Calculated properties

TiZr3O8 (I-42m), Nb_Zr, Wyckoff position 4d (0, 0.5, 0.25) by HSE06 (remark: further charges may be stable) => charge-state transition level (+/0) referenced to the VBM 3.83 eV, charge-state transition level (+/0) under the CBM 1.30 eV
wurtzite GaN (P63mc), O on N's site next to S on N's site by HSE06 => charge-state transition level (2+/0) referenced to the VBM 3.10 eV, charge-state transition level (2+/0) under the CBM 0.09 eV
V2BaTeO8 (P21/c), v_O, atomic position 4e: 0.37, 0.54, 0.95 by HSE06 => charge-state transition level (2+/+) referenced to the VBM 2.38 eV, charge-state transition level (2+/+) under the CBM 1.50 eV
bixbyite In2O3 (Ia-3), C_O–Sn_In pair by PBE0 (remark: C_O–Sn_In(+5) may not be converged) => charge-state transition level (5+/2+) referenced to the VBM 2.56 eV
CaSrNF (R3m), Li_Sr by HSE06 (remark: further charges may be stable) => charge-state transition level (0/-) referenced to the VBM 0.60 eV, charge-state transition level (0/-) under the CBM 2.25 eV
Ga2MgSiN4 (I-42m), V_N by r2SCAN with HSE06 band edges => charge-state transition level (3+/2+) referenced to the VBM 0.59 eV, charge-state transition level (3+/2+) under the CBM 3.61 eV, charge-state transition level (2+/+) referenced to the VBM 0.77 eV, charge-state transition level (2+/+) under the CBM 3.42 eV, charge-state transition level (+/0) referenced to the VBM 3.25 eV, charge-state transition level (+/0) under the CBM 0.94 eV
niobium-oxygen glass (28.6 at.% Nb and 71.4 at.% O), H_i, avg. over sites by r2SCAN (remark: the same calculation in HSE06 failed its lab check; a learned potential made the glass) => charge-state transition level (+/0) referenced to the VBM 3.29 eV, charge-state transition level (0/-) referenced to the VBM 3.20 eV, charge-state transition level (+/-) referenced to the VBM 3.27 eV
InGaZnO4 (P2/m), Ga on Zn's site next to a vacancy of Zn, an ordered alloy by r2SCAN (remark: the host may rearrange around Ga_Zn–v_Zn(+2); a lower state of Ga_Zn–v_Zn(+2) may be missing) => charge-state transition level (2+/-) referenced to the VBM -0.05 eV
InGeTe3 (R-3), Sb on Te's site by r2SCAN+rVV10 with HSE06 band edges => charge-state transition level (+/-) referenced to the VBM 0.60 eV, charge-state transition level (+/-) under the CBM 0.54 eV
Ruddlesden-Popper SrLa2Al2O7 (I4/mmm), Mg on La's site by r2SCAN with HSE06 band edges (remark: further charges may be stable) => charge-state transition level (0/-) referenced to the VBM 0.77 eV, charge-state transition level (0/-) under the CBM 3.60 eV
GaLaSrO4 (I4mm), V_O, Wyckoff 4b, (x, y, z) = (0, 0.5, 0.15) by DD-RSH-CAM (remark: further charges may be stable) => charge-state transition level (2+/+) referenced to the VBM 4.00 eV, charge-state transition level (2+/+) under the CBM 1.92 eV, charge-state transition level (+/0) referenced to the VBM 4.18 eV, charge-state transition level (+/0) under the CBM 1.74 eV
Ba2BiSbO6 (C2/m), O vacancy, site 4i at 0.27 0 0.21 by r2SCAN with HSE06 band edges => charge-state transition level (2+/0) referenced to the VBM 1.46 eV, charge-state transition level (2+/0) under the CBM 1.35 eV, charge-state transition level (0/-) referenced to the VBM 2.68 eV, charge-state transition level (0/-) under the CBM 0.13 eV, charge-state transition level (-/2-) referenced to the VBM 2.75 eV, charge-state transition level (-/2-) under the CBM 0.06 eV